First-principles data

DFT (r2SCAN) run on Mg4LaAl3 (P4/mmm) finished: mass per unit volume = 2.729 g/cc, nearest-neighbor distance averaged over all atoms = 2.817 Å, cell parameter a = 4.599 Å, length of lattice vector c = 9.122 Å, mean radius of the first coordination shell around the aluminum site = 2.751 Å
r2SCAN+rVV10 run on a-Al0.75Mg0.25ON0.25 (remark: a learned potential made the glass) finished: mass density ρm = 3.023 g/cc, elastic modulus = 159.287 GPa, avg. CN of cations = 4.394, mean bond length ⟨d⟩ = 1.877 Å, energy of formation ΔEf = -2.739 eV atom⁻¹
r2SCAN+rVV10 run on Ta2CrSe2S4 (#160) finished: mass per unit volume = 6.49 g/cc
r2SCAN+rVV10 run on Ni5MgAs4 (#38) finished: mass per unit volume = 7.18 g/cc, energy above the convex hull of competing phases = 104 meV/atom, cohesive energy Ec = 4.15 eV atom⁻¹, electronic DOS g(EF) = 0.47 per eV per atom
DFT (r2SCAN) run on Cd3Ag3Al2 (P-62m) finished: mass per unit volume = 7.606 g/cc, nearest-neighbor distance averaged over all atoms = 2.743 Å, cell parameter a = 7.894 Å, ⟨dNN⟩ (Cd site, 12-fold coordination) = 3.006 Å
DFT (PBEsol) run on Al3Fe2 (#139) finished: mass per unit volume = 5.29 g/cc, energy above the convex hull of competing phases = 5 meV/atom, electronic DOS g(EF) = 0.84 per eV per atom
DFT (r2SCAN) run on In2Co2Si3 (#166) finished: mass per unit volume = 6.32 g/cc, cohesive energy Ec = 4.30 eV atom⁻¹, electronic DOS g(EF) = 0.31 per eV per atom
r2SCAN+rVV10 run on Bi2PtBa (#63) finished: mass per unit volume = 10.2 g/cc